Simulation summary

Ni8ZnP2 [#2] | r2SCAN | Ni 3d PDOS at EF (states/eV/Ni atom): 0.68 | Zn 3d PDOS at EF (states/eV/Zn atom): 0.016 | P 3p PDOS at EF (states/eV/P atom): 0.27
HfCo2Cu [#123] | PBEsol | E_form: -0.2 eV/atom
C8H20AuClN4O2 [#15] | r2SCAN+rVV10 shifted to the HSE06 gap | photon energy hν at the 1 per micron onset of direct absorption: 4.89 eV | computed offset of the absorption onset above the band gap: 0.05 eV | photon energy hν at the 10 per micron onset of direct absorption: 4.98 eV | direct optical absorption coefficient α at λ = 589 nm: 0.00 per μm | limiting efficiency of a 0.5-micrometre-thick solar cell based on the direct absorption spectrum: 0.0 %
Bi7Ta3O18 [#1], substitutional N on the O site, site 1a at 0.12 0.51 0.43, in the growth that favours it most | r2SCAN with HSE06 band edges | E_form (EF at midgap): 2.71 eV
Cu2Au4AlSn [#166] | r2SCAN | DOS at the Fermi level (SOC included): 0.26 per eV per atom
Ba6Au2Al [Fmmm] | PET-OMAD-S (machine-learned potential) | E_form: -0.3 eV/atom
Rh2ZrGa [#139] | r2SCAN | modulus of elasticity in shear: 75.3 GPa | Young's modulus of elasticity: 200 GPa | Poisson ratio: 0.33 | density: 9.82 g cm⁻³ | modulus of hydrostatic compression: 197 GPa | A^U: 0.82
Ca2YbAsCl3 [P4/mmm] | r2SCAN+rVV10 | mean atoms-in-molecules (AIM) charge on Ca: 1.50 e | mean atoms-in-molecules (AIM) charge on Yb: 1.52 e | mean atoms-in-molecules (AIM) charge on As: -1.97 e | mean atoms-in-molecules (AIM) charge on Cl: -0.85 e
Mg4MnSTe4 [#82] | PBEsol | magnetization M: 0.5 Bohr magnetons per atom
Sr2Bi2O7 [#74], O vacancy, site 8h at 0 0.09 0.27, in equilibrium with the phases into which the crystal would decompose | r2SCAN with HSE06 band edges | E_form (EF at midgap): -0.45 eV
WSeTe on MoTe2 | r2SCAN+rVV10 with HSE06 band edges | CBO (WSeTe − MoTe2): 0.497 eV
BaLa3Pd [#221] | r2SCAN | density: 5.319 g cm⁻³ | average nearest-neighbour interatomic distance: 3.199 Å | a: 5.908 Å | average distance from the La site to its 2 nearest neighbors: 2.954 Å
InAl2P3 [Cc] | the study of doping limits (r2SCAN, against HSE06's band edges) | n-type doping limit below the conduction band minimum: -0.49 eV | p-type doping limit above the VBM: -0.10 eV | lower of the n-type and p-type doping limits: -0.49 eV
CaPd2Zn2 [#139] | r2SCAN | reflectance at 450 nm: 53 % | reflectance at 550 nm: 65 % | reflectance at 633 nm: 74 % | reflectance at 650 nm: 75 %
Sc2FeAgC [#123] | r2SCAN+SOC | m_orb(Ag) for M ∥ c: -0.005 μ_B | orbital moment of Ag for a-axis magnetisation: -0.001 μ_B
L12 CrPt3, substitutional Si on the Cr site, 1 in 8 | r2SCAN | mean density of states in a window of roughly ±0.4 eV centred on EF: 1.034 states/eV per atom | DOS spin polarization near EF: 47.51 % | net spin magnetization integrated over the cell: 21.85 μ_B | largest on-site spin moment: 3.255 μ_B